Compound  Space group  Case  Method  Remark  Result
Co2AlSi2  P-3m1  -  PET-OMAD-S (machine-learned potential)  -  lowest optical phonon at the zone centre (negative if imaginary) 219.1 cm⁻¹; mean linear thermal expansion coefficient at 300 K 9.262 10⁻⁶/K; thermal expansion coefficient across the c axis at 300 K 12.57 10⁻⁶/K; thermal expansion coefficient along the c axis at 300 K 2.637 10⁻⁶/K; mean Grüneisen parameter at 300 K 1.682; heat capacity at constant pressure at 300 K 107.60 J/(mol K)
Ir1 Ru6 V5  Immm, orthorhombic  -  DFT-r2SCAN  -  energy above hull 60 meV/atom; cohesive energy 5.98 eV/atom; states at Fermi level 0.75 per eV per atom; unenhanced Sommerfeld coefficient 21.1 mJ/(mol K²); density 10.79 g/cm³; formation energy with spin-orbit coupling -0.291 eV/atom
wurtzite-stannite copper zinc silicon selenide (Cu2ZnSiSe4)  -  -  DFT-r2SCAN  -  vibrational entropy (50 K) 36.0 J/(mol K); vibrational entropy (100 K) 101.6 J/(mol K); vibrational entropy (200 K) 206.4 J/(mol K); vibrational entropy (298 K) 277.6 J/(mol K); vibrational entropy (600 K) 412.0 J/(mol K); vibrational entropy (1000 K) 512.8 J/(mol K)
O2 Rb1 Tl1  R-3m, rhombohedral  -  DFT-PBEsol  -  lowest optical phonon at the zone centre (negative if imaginary) 71.60 cm⁻¹; mean linear thermal expansion coefficient at 300 K 15.35 10⁻⁶/K; thermal expansion coefficient across the c axis at 300 K 13.53 10⁻⁶/K; thermal expansion coefficient along the c axis at 300 K 18.98 10⁻⁶/K; mean Grüneisen parameter at 300 K 1.650; heat capacity at constant pressure at 300 K 91.92 J/(mol K)
Al5 Cu2  -  thin (101)-oriented layer, ≈8 Å thick, Cu → Ni substitution at the outermost Cu sites  PBEsol+DMFT  -  electronic heat capacity coefficient γ 7.035 mJ/(mol K²)
Ca2 Ge2 Ni1 Ru1  P-4m2, tetragonal  -  DFT-r2SCAN  -  energy above hull 27 meV/atom; cohesive energy 4.38 eV/atom; states at Fermi level 0.56 per eV per atom; unenhanced Sommerfeld coefficient 7.92 mJ/(mol K²); density 5.45 g/cm³
ordered VW0.5Mo0.5  Fm-3m, cubic  -  DFT-r2SCAN  -  energy above hull 10 meV/atom; cohesive energy 5.84 eV/atom; states at Fermi level 0.72 per eV per atom; unenhanced Sommerfeld coefficient 3.40 mJ/(mol K²); density 11.04 g/cm³; formation energy with spin-orbit coupling -0.095 eV/atom
BaSr2LaPt  P4/mmm  -  DFT-r2SCAN  -  energy above hull 72 meV/atom; cohesive energy 3.50 eV/atom; states at Fermi level 0.78 per eV per atom; unenhanced Sommerfeld coefficient 9.15 mJ/(mol K²); density 4.90 g/cm³; formation energy with spin-orbit coupling -0.429 eV/atom
Ge1 Ta2 V3  R-3m, rhombohedral  -  DFT-r2SCAN  -  energy above hull 31 meV/atom; cohesive energy 5.91 eV/atom; states at Fermi level 0.84 per eV per atom; unenhanced Sommerfeld coefficient 11.82 mJ/(mol K²); density 10.88 g/cm³; formation energy with spin-orbit coupling -0.276 eV/atom
HoCoSi2  Cmcm  -  DFT-r2SCAN  -  energy above hull 0.0 meV/atom; states at Fermi level 0.44 per eV per atom; unenhanced Sommerfeld coefficient 4.12 mJ/(mol K²); density 7.33 g/cm³
amorphous silicon titanium aluminum oxide (Ti/(Si+Ti+Al) = 0.25, Al/(Si+Ti+Al) = 0.11)  -  -  r2SCAN+rVV10  a learned potential made the glass  vibrational entropy at 300 K 1.83 k_B per atom; zero-point energy 96.1 meV/atom
InAl4As3Sb2  Imm2  -  DFT-PBEsol  -  lowest optical phonon at the zone centre (negative if imaginary) 47.05 cm⁻¹; mean linear thermal expansion coefficient at 300 K 3.372 10⁻⁶/K; mean Grüneisen parameter at 300 K 0.428; heat capacity at constant pressure at 300 K 227.7 J/(mol K); entropy at 298.15 K 331.2 J/(mol K)